{"formula": "ZrN on 1.8 nm HfO2 and 0.7 nm SiO2, cap plane with 3 Zr, oxygen plane with 3 vacant, contact plane with 4 vacant", "xc": "GGA-PBE", "work of separation (WoS) [J/m^2]": 8.03}